First-principles data

* orthorhombic AuS2Cl [C2221], on the lattice of AuS2Br: BEEF-vdW calculated energy gap 1.2 eV
* rhombohedral InGeSe3 [R-3], temperature: 300: r2SCAN+rVV10 r2SCAN Boltzmann-transport lattice thermal conductivity κl along the best-conducting direction at room temperature 4.68 W/m-K, r2SCAN-BTE orientationally averaged lattice thermal conductivity at room temperature in the isotopically pure limit 3.56 W/m-K, fractional four-phonon contribution to the inverse lifetime of heat-carrying phonons at room temperature from Boltzmann transport theory at the r2SCAN level 6.2 %, phonon MFP at 50% of cumulative κL at room temperature from the Boltzmann transport equation with r2SCAN 48.9 nm, κph,a (300 K, r2SCAN BTE) 4.68 W/m-K, BTE-calculated b-direction phonon thermal conductivity κph at room temperature in r2SCAN 4.68 W/m-K
* FeMoO4F [P4/nmm]: r2SCAN+U shifted to the HSE06 gap n⊥c (λ = 589 nm) 2.19, nc(589 nm) 1.99
* tetragonal Ag2ZnGeTe4 [I-4]: r2SCAN+rVV10 main component Vzz of the EFG tensor at Zn -0.18 ×10²¹ V/m², quadrupole asymmetry parameter for zinc 0.00, unsigned quadrupole coupling constant (QCC) of Zn 0.530 MHz, highest zero-field quadrupole resonance frequency of the Zn nuclei 0.159 MHz, main component Vzz of the EFG tensor at Ge 0.034 ×10²¹ V/m², quadrupole asymmetry parameter for germanium 0.00
* orthorhombic Cs4NaNp3O12 [Immm]: r2SCAN meta-GGA calculated energy gap 0.4 eV
* orthorhombic C5H11NO [Fdd2]: r2SCAN+rVV10 shifted to the HSE06 gap RI (long-wavelength limit) 1.58, electronic contribution to the dielectric constant 2.49, n at 589 nm 1.59, birefringence Δn at long wavelengths 0.009, refractive-index anisotropy at 589 nm 0.009, Abbe's number 64
* tetragonal Nb3Si2 [P4/mbm]: r2SCAN meta-GGA B0 203 GPa
* YbCuAl [P-62m]: r2SCAN meta-GGA Drude plasma energy 3.6 eV, rms Fermi velocity √⟨v_F²⟩ 0.30 ×10⁶ m/s, density of states at the Fermi level for both spins 0.98 per eV per atom, dimensionless electron–phonon coupling (EPC) strength λ 0.24, electron–phonon transport coupling constant λtr 0.25, phonon energy at which the cumulative transport electron-phonon coupling reaches half its total 16 meV
* non-crystalline Si25.6Al13.2O41.6N19.6: HSE06 hybrid DFT (remark: a learned potential made the glass) calculated band gap including tail states 4.647 eV
* cubic Ba3Nb4O12 [Im-3m]: r2SCAN meta-GGA main component Vzz of the EFG tensor at Ba 0.69 ×10²¹ V/m², quadrupole asymmetry parameter for barium 0.00, unsigned quadrupole coupling constant (QCC) of Ba 3.93 MHz, highest zero-field quadrupole resonance frequency of the Ba nuclei 1.96 MHz, main component Vzz of the EFG tensor at Nb 2.72 ×10²¹ V/m², quadrupole asymmetry parameter for niobium 0.00
* orthorhombic Y2TeO6 [P212121]: r2SCAN meta-GGA highest polar LO phonon frequency 767 1/cm
* Bi12SnO20 [I23], (100) surface, ending in 2 O over 2 O and 4 Bi, from the bulk band edges: HSE06 hybrid DFT surface EA 1.7 eV
* L12 TiPt3, at 600 K: r2SCAN meta-GGA size of cubic forces relative to harmonic forces in per cent for classical thermal motion 24, Γ_4ph as a percentage of Γ_total for heat-carrying phonons 15, percentage contribution of tunneling to thermal conductivity 6
* C9H9N3O5 [P-1]: r2SCAN+rVV10 average Bader volume of C 9.0 Å^3, average Bader volume of H 5.8 Å^3, average Bader volume of O 16.3 Å^3, average Bader volume of N 8.9 Å^3
* monoclinic CaMnCoAs2 [Cm]: r2SCAN meta-GGA Neel temperature 498 K, MFA critical temperature Tc 782 K, Curie–Weiss temperature -307 K, magnon energy bandwidth 179 meV, largest spin-wave velocity 43 km/s
* tetragonal LaNiGe [I41md]: r2SCAN meta-GGA formation energy per atom -0.8 eV atom⁻¹
* rhombohedral TbBe3P3 [R-3]: HSE06 hybrid DFT (remark: 4f levels left out) calculated energy gap 0.8 eV
* tetragonal Hf2Ni3Zn [P4mm]: r2SCAN meta-GGA unscreened intraband plasma energy 3.52 eV, minimum unscreened plasma energy over polarizations 2.54 eV, ħω of the lowest plasmon 14.86 eV, solar absorptance of an opaque sample 51 %, visible transmittance T_vis at a film thickness of 10 nm 23 %, spectral width of the indefinite-permittivity range 0.00 eV
* orthorhombic RbAuS [Cmcm]: r2SCAN + SOC spin-splitting energy ΔE (VB) 0.00 meV, spin-splitting parameter α of the valence band 0.00 eV Å, conduction-band spin splitting Δc 0.00 meV, conduction band spin splitting parameter αc 0.00 eV Å
* triclinic C14H28CuN2O12S2 [P-1]: r2SCAN+rVV10 shifted to the HSE06 gap RI (long-wavelength limit) 1.61, electronic contribution to the dielectric constant 2.59, n at 589 nm 1.63, birefringence Δn at long wavelengths 0.150, refractive-index anisotropy at 589 nm 0.163, Abbe's number 43
* BaMg2Sb2 (0001) on top of Bi2Te3 (0001): r2SCAN+rVV10 separation work 0.37 J/m^2, shortest distance across the interface 2.92 Å
* GaBi [Fmmm]: r2SCAN+rVV10 ρλ along the worst axis 13.4 ×10⁻¹⁶ Ω m²
* trigonal Cs2PdC2 [P-3m1], at 300 K: r2SCAN meta-GGA κL 4.6 W/m-K, κL (isotopically pure) 4.7 W/m-K, lattice thermal conductivity at a grain size of 100 nm 4.0 W/m-K, lattice thermal diffusivity (D_lat) 3.9 mm²/s, constant-volume volumetric heat capacity ρc_v 1.19 MJ/(m³ K), heat-capacity-weighted anharmonic phonon linewidth as a percentage of frequency 3.7
* Sb (0001) on top of BeS (110): r2SCAN+rVV10 shortest distance across the interface 3.44 Å, interface dipole barrier 0.0837 eV
* Mg4AuSn3 [P4/mmm]: r2SCAN meta-GGA elastic stiffness C11 76.7 GPa, elastic stiffness C12 46.0 GPa, elastic stiffness C13 46.0 GPa, elastic stiffness C33 73.7 GPa, elastic stiffness C44 9.9 GPa, elastic stiffness C66 12.3 GPa
* tetragonal MnCoAl2 [P4/mmm]: r2SCAN meta-GGA Mn magnetic moment 2.90 μ_B, Co magnetic moment -0.93 μ_B, Al magnetic moment -0.03 μ_B
* hexagonal Zr4AlC3 [P63/mmc]: r2SCAN meta-GGA ρ_calc 5.81 g/cm3, ΔE vs. competing phases 16 meV per atom, cohesive energy of the solid 7.04 eV atom⁻¹, density of states at the Fermi level 0.18 per eV per atom
* rhombohedral PaPu6O12 [R-3]: r2SCAN+U net spin moment with SOC 28.14 μB per formula unit
* orthorhombic CoNiSi2 [Pmm2], 3 + 3 superlattice: PBEsol+DMFT largest lasting magnetic moment of any d shell in the paramagnetic regime 0.269 μ_B, largest instantaneous d-shell magnetic moment 1.344 μ_B, quasiparticle mass enhancement 1.526
* Tb2Pd2Sn [P4/mbm]: r2SCAN meta-GGA (remark: 4f levels left out) bandgap calculated with spin–orbit coupling (SOC) 0.00 eV
* orthorhombic K2SrCl4 [Pbam]: r2SCAN+rVV10 nearest-neighbour Sr–Cl distance 2.84 Å, nearest-neighbour K–Cl distance 3.10 Å
* trigonal LiTl2RhBr6 [P-3m1]: r2SCAN+rVV10 calculated Eg^dir (with SOC) 1.62 eV